1. Lu2Zr4O11 (Cm): r²SCAN formation energy -3.78 eV/atom
2. CaPdSn3 (I4mm): r²SCAN real permittivity ε′ at 633 nm 0.38, imaginary permittivity ε″ at 633 nm 27
3. Ca4ZrPd5 (P4/mmm): r2SCAN+D3(BJ)-ATM (remark: doubtful) density of states within about 0.2 eV of the Fermi energy 0.378 states/eV per atom
4. (0001)-oriented BaPdTe surface (P6_3/mmc), a half layer of Ba termination above PdTe, from the bulk band edges: HSE (remark: The ionisation energy lies outside the usual range, so it may be wrong) surface ionization energy 1.26 eV
5. Au5Ge2 (C2/c): r²SCAN electric field gradient Vzz at Ge 5.23 ×10²¹ V/m², EFG asymmetry parameter η at the Ge site 0.20, absolute value of eQV_zz/h at the germanium nucleus 24.8 MHz, position of the highest-frequency peak in the germanium NQR spectrum 4.12 MHz
6. NiMnSe4 (P2/m): r2SCAN+rVV10 bulk resistivity times mean free path along the axis where the product is largest 40.3 ×10⁻¹⁶ Ω m²
7. SnW2O8 (P2/c), holes: r2SCAN+SOC (remark: The holes are so heavy that they may hop rather than move in bands, which the calculation assumes) absolute Seebeck coefficient S(T = 300 K) at doping level N = 1e+18 cm⁻³ 792 μV/K, absolute Seebeck coefficient S(T = 300 K) at doping level N = 1e+19 cm⁻³ 593 μV/K, absolute Seebeck coefficient S(T = 300 K) at doping level N = 1e+20 cm⁻³ 395 μV/K, absolute Seebeck coefficient S(T = 300 K) at doping level N = 1e+21 cm⁻³ 200 μV/K
8. half-Heusler ZrIrSb: r²SCAN total magnetic moment per atom 0.00 μB per atom
9. Sr2PdPtN (P4/mmm): r²SCAN electric field gradient Vzz at Sr -8.51 ×10²¹ V/m², EFG asymmetry parameter η at the Sr site 0.06, absolute value of eQV_zz/h at the strontium nucleus 62.8 MHz, position of the highest-frequency peak in the strontium NQR spectrum 10.5 MHz, electric field gradient Vzz at N -0.50 ×10²¹ V/m², EFG asymmetry parameter η at the N site 0.00
10. FeAuSb4 (P2/m), -1.5% biaxial strain in the (001) plane: r²SCAN maximum first-shell Fe–neighbour separation r_max 2.532 Å, lattice strain Δd/d0 of the (001) planes 0.716 %
11. NaBO2 (R-3c), evaluated at temperature T = 300 K: r²SCAN median heat-carrier MFP 4.1 nm, median group velocity of heat-carrying phonons 2.6 km s⁻¹, median relaxation time τ of the heat carriers 1.2 ps
12. Sr3BiAs (P2_1/c): r2SCAN+rVV10 me* 0.18 m0
13. Y2SiS (I4_1/amd), substitutional Cl on the S site (ClS), x_Cl = 25%: N12-SX density of states within about 0.4 eV of the Fermi energy 0.141 states/eV per atom
14. Ir4PdB4 (P-1): r²SCAN second-order elastic constant C45 13.0 GPa, second-order elastic constant C46 -3.5 GPa, second-order elastic constant C56 37.9 GPa
15. Sc4NiCu2Ag (R-3m): r²SCAN real permittivity ε′ at 633 nm -2.0, imaginary permittivity ε″ at 633 nm 6.9
16. Cs2KZrOH5 (I4mm): GGA-PBEsol lowest ω_opt(Γ) (< 0 if imaginary) -100.9 cm^-1, average ε∞ 3.337, long-wavelength refractive index n∞ averaged over polarisation directions 1.827, refractive index difference ne − no 0.003